Calculated properties

Formula & Space group & Case & Method & Remark & Average nearest-neighbor outward relaxation at the defect site [Å] & Largest displacement magnitude among host-lattice atoms [Å] \\
\hline
FePtNi2 & #139 & neutral platinum-on-nickel antisite defect (Pt_Ni) (site 2 of 2), 48-atom simulation cell & DFT-r2SCAN & - & 0.049 & 0.073 \\
In2PSb & P3m1 & neutral Sb vacancy (site 2 of 3), 36-atom cell & DFT-PBEsol & - & -0.669 & 0.944 \\
In2Ga3PAs4 & #8 & neutral vacant arsenic site (Va_As) (next to 2 Ga and 2 In), 30-atom simulation cell & DFT-r2SCAN & - & -0.177 & 0.597 \\
Cd2Hg2STe3 & #25 & neutral vacant tellurium site (Va_Te) (site 2 of 3), 32-atom simulation cell & DFT-PBEsol & - & -0.146 & 0.906 \\
MgTi2C & #166 & neutral magnesium-on-titanium antisite defect (Mg_Ti), 28-atom simulation cell & DFT-r2SCAN & - & 0.070 & 0.070 \\
Sc4RhZnGa2 & #166 & neutral vacant zinc site (Va_Zn), 32-atom simulation cell & DFT-r2SCAN & - & -0.035 & 0.052 \\
Ta3WCu4Al4 & #8 & neutral vacant tantalum site (Va_Ta) (next to 5 Al, 7 Cu, 3 Ta and 1 W), 36-atom simulation cell & DFT-r2SCAN & - & 0.003 & 0.060 \\
SrLaPt2P2 & #164 & neutral vacant lanthanum site (Va_La), 24-atom simulation cell & DFT-r2SCAN & - & -0.007 & 0.015 \\
Hf2Pt2AlSb & #43 & neutral vacant hafnium site (Va_Hf), 24-atom simulation cell & DFT-r2SCAN & - & -0.013 & 0.135 \\
Nb3Ni & #223 & neutral vacant nickel site (Va_Ni), 32-atom simulation cell & DFT-r2SCAN & - & 0.004 & 0.027 \\
Si2GeSn & #24 & neutral silicon-on-germanium antisite defect (Si_Ge), 32-atom simulation cell & DFT-PBEsol & - & -0.034 & 0.035 \\
SrBeAsH & #129 & neutral arsenic-on-beryllium antisite defect (As_Be), 32-atom simulation cell & DFT-r2SCAN & - & 0.218 & 0.236 \\
ZrMnRh2 & #123 & neutral vacant manganese site (Va_Mn), 32-atom simulation cell & DFT-PBEsol & not the ground state & -0.027 & 0.164 \\
Ba2ZrCrO6 & #139 & neutral vacant oxygen site (Va_O), 30-atom simulation cell & DFT-r2SCAN & - & 0.147 & 0.175 \\
Ge5Si7 & #6 & neutral vacant silicon site (Va_Si) (site 6 of 7), 24-atom simulation cell & DFT-r2SCAN & - & -0.532 & 2.057 \\
YZr5Zn6 & #71 & neutral zinc-on-zirconium antisite defect (Zn_Zr) (site 2 of 3), 24-atom simulation cell & DFT-r2SCAN & - & -0.147 & 0.180 \\